Simulation summary

Within r2SCAN, HfZrRuRh (F-43m, No. 216) is found to have a cell volume V (Z = 4) of 275.8 Å³.
Within r2SCAN, La<sub>3</sub>Zr<sub>3</sub>Pd<sub>8</sub> (R3, No. 146) is found to have a unit cell volume (hexagonal axes) of 870.8 Å³ and a number of atoms in the cell of 42.
Within r2SCAN, W2RuAl3 (R-3m) is found to have a cell volume V (hexagonal axes) of 258.6 Å³ and a number of atoms in the cell of 18.
TaAlCo3Cu (R3m) was studied in EAM (force field), where its conventional cell volume (hexagonal axes, Z = 3) equals 238.2 Å³.
alpha-V<sub>2</sub>O<sub>5</sub> (Pmmn, No. 59) was studied in HSE06+D3(BJ), where its unit cell volume (14 atoms) equals 174.6 Å³.
rock-salt HoS was studied in r2SCAN+rVV10, where its volume of the conventional unit cell equals 162.6 Å³, its number of atoms in the cell equals 8 and its volume per atom equals 20.32 Å³.
B2 FeV was studied in r2SCAN (remark: doubtful), where its cell volume V (Z = 1) equals 25.39 Å³.
Within EAM (force field), CoPt<sub>2</sub>Cu<sub>5</sub> (I4/mmm, No. 139) is found to have a cell volume (Z = 2) of 191.2 Å³.
Within PBEsol, Ga<sub>2</sub>PAs (F-43m, No. 216) is found to have a volume of the conventional unit cell of 1366 Å³ and a number of formula units Z of 16.
Within r2SCAN, Hf<sub>2</sub>CoNi<sub>6</sub> (C2/m, No. 12) is found to have a unit cell volume of 225.0 Å³ and a number of formula units Z of 2.
WMo<sub>2</sub>Si<sub>6</sub> (C222, No. 21) was studied in PBEsol, where its volume of the unit cell equals 239.4 Å³, its number of atoms in the cell equals 18 and its volume per atom equals 13.30 Å³.
Within r2SCAN, Ti<sub>2</sub>V<sub>3</sub>Mn (R-3m, No. 166) is found to have a cell volume (hexagonal axes) of 254.6 Å³, a number of atoms in the cell of 18 and a volume per atom of 14.14 Å³.
HfZrTi<sub>2</sub>O<sub>8</sub> (Pm, No. 6) was studied in PBE, where its cell volume equals 143.9 Å³, its number of atoms in the cell equals 12 and its volume per atom equals 11.99 Å³.
Within PET-MAD-S 1.6+D3(BJ) (machine-learned potential), InGaS<sub>2</sub> (R3m, No. 160) is found to have a unit cell volume (hexagonal axes) of 284.4 Å³ and a number of formula units Z of 3.
SrSc<sub>2</sub>ZrS<sub>6</sub> (P-31m, No. 162) was studied in r2SCAN, where its volume of the unit cell equals 257.8 Å³, its number of atoms in the cell equals 10 and its volume per atom equals 25.78 Å³.
Within PBE, LaPt5 (P6/mmm) is found to have a volume of the unit cell of 114.0 Å³ and a number of atoms in the cell of 6.